DFT results

BaNiSe2O8 (R-3) / BLYP / net magnetic moment per formula unit 2.00 μB
Cs2NaCoI6 (Fm-3m) / r2SCAN / net moment 0.00 μB/formula unit
HFeSe2 (Cmcm) / PBEsol (remark: another spin order may be lower) / net magnetic moment 0.6 μB/formula unit
Cs10Cd2O7 (P-1) / r2SCAN / total spin moment per formula unit 0.00 μB